Calculated properties

Calculations on Ti2GaGe [#194] with PBEsol+DMFT yield a Sommerfeld coefficient γ of 6.516 mJ/(mol K²).

Calculations on B19 MoIr [Pmma] with PBEsol+DMFT (remark: doubtful: differences from other cells or methods may come from unequal k-meshes, smearings or other settings) yield a Sommerfeld coefficient γ of 3.374 mJ/(mol K²).

With r2SCAN, we obtain for Sr3Pd4Si2 [#12] an energy above the convex hull of 34 meV per atom, an atomisation energy per atom of 4.19 eV/atom, a density of states at the Fermi energy of 0.49 per eV per atom, a bare Sommerfeld coefficient of 10.35 mJ/(mol K²) and a D_calc of 5.95 g cm⁻³.

With r2SCAN, we obtain for Al2SSe2 [#44] a softest optical mode frequency at q = 0 (negative if unstable) of 95.82 1/cm, a coefficient of linear expansion at room temperature averaged over the three principal axes of 8.307 ppm/K, a mode-averaged Grüneisen parameter at room temperature of 0.526, an isobaric heat capacity Cp at room temperature of 109.85 J/(mol K) and an entropy S at T = 298.15 K of 143.35 J/(mol K).

With r2SCAN, we obtain for zinc blödite (Na2Zn(SO4)2·4H2O) a heat capacity at 50 K and constant volume of 68 J/(mol K), a heat capacity at 100 K and constant volume of 162 J/(mol K), a heat capacity at 200 K and constant volume of 275 J/(mol K), a heat capacity at 298 K and constant volume of 350 J/(mol K), a heat capacity at 600 K and constant volume of 468 J/(mol K) and a heat capacity at 1000 K and constant volume of 530 J/(mol K).

Calculations on Pd9CuSn2 [P4/mmm] with r2SCAN yield an energy above the convex hull of 37 meV per atom, an atomisation energy per atom of 4.27 eV/atom, a density of states at the Fermi energy of 0.81 per eV per atom, a bare Sommerfeld coefficient of 22.9 mJ/(mol K²), a D_calc of 11.3 g cm⁻³ and a formation energy per atom including spin-orbit coupling of -0.324 eV/atom.

With r2SCAN, we obtain for Ca3Pd2Pt [#65] an energy above the convex hull of 21 meV per atom, an atomisation energy per atom of 4.12 eV/atom, a density of states at the Fermi energy of 0.30 per eV per atom, a bare Sommerfeld coefficient of 4.26 mJ/(mol K²), a D_calc of 6.88 g cm⁻³ and a formation energy per atom including spin-orbit coupling of -0.734 eV/atom.

With a learned potential, harmonic, on a structure that the potential relaxed and DFT didn't, we obtain for SrV4O9 [#85] (element: Sr) an upper-to-lower edge frequency ratio of the lowest phonon band gap (machine-learning potential, 1 if no gap) of 1.34, a ZPE (MLIP) of 75.0 meV per atom, a S_vib (298 K, MLIP) of 255 J/(mol K) and a Sr phonon band center (MLIP) of 146 1/cm.

With r2SCAN, we obtain for Sc5Mo2 [I4/mmm] an energy above the convex hull of 50 meV per atom, an atomisation energy per atom of 4.44 eV/atom, a density of states at the Fermi energy of 0.63 per eV per atom, a bare Sommerfeld coefficient of 10.43 mJ/(mol K²) and a D_calc of 4.51 g cm⁻³.

Calculations on Sr3Pd2Ga [#62] with r2SCAN yield an energy above the convex hull of 32 meV per atom, an atomisation energy per atom of 3.31 eV/atom, a density of states at the Fermi energy of 0.63 per eV per atom, a bare Sommerfeld coefficient of 8.94 mJ/(mol K²) and a D_calc of 5.13 g cm⁻³.

Calculations on the (10-10) surface of VMoP2 [#164] (5.4 Å film) with PBEsol+DMFT yield a Sommerfeld coefficient γ of 7.744 mJ/(mol K²).

With r2SCAN, harmonic, we obtain for PtGaO4 [#109] a vibrational entropy S_vib at 298 K (r2SCAN) of 99.6 J/(mol K), a maximum Γ-point phonon frequency ω_max (r²SCAN, no non-analytic term correction) of 752 1/cm, a largest-magnitude imaginary frequency in the r2SCAN phonon spectrum (shown as negative, 0 if none) of 0 1/cm, a lowest Γ-point optical phonon frequency (r2SCAN, negative if imaginary) of 118 1/cm, a mean phonon wavenumber at the r²SCAN level of 405 1/cm and a phonon zero-point energy computed with the r2SCAN functional of 75.4 meV per atom.